According to HSE06 hybrid DFT, tetragonal PdO in P4₂/mmc has a volume of the conventional unit cell (4 atoms) of 49.48 Å³ and a volume per atom of 12.37 Å³.